First-principles data

1. Ta2Ba4O9 (space group P63/m), interstitial Li: r2SCAN meta-GGA Li binding energy (one added atom) -1.15 eV, voltage on addition of one Li atom -1.15 V